DFT results

formula, space group, functional, result
C9H7BrN2O, P21/c, r2SCAN+rVV10, cell volume V 866.4 Å³; number of formula units Z 4
La2YS, I4/mmm, DFT-r2SCAN, cell volume V (Z = 2) 251.0 Å³; volume per atom 31.38 Å³
CrS, Cccm, DFT-r2SCAN, cell volume V (Z = 4) 156.1 Å³
chalcopyrite LiGaTe2, -, DFT-PBE, cell volume V 492.3 Å³; number of atoms in the cell 16
ScAlO3, Pm-3m, DFT (LDA), cell volume V (5 atoms) 45.18 Å³
WPd3, Pm-3n, EAM (force field), cell volume V 128.3 Å³; number of formula units Z 2; volume per atom 16.03 Å³
Sr2La3Sb3, P63/mcm, DFT-PBE, cell volume V 545.6 Å³; number of atoms in the cell 16
LaBiO2Cl2, P4mm, r2SCAN-L, cell volume V 114.6 Å³; number of atoms in the cell 6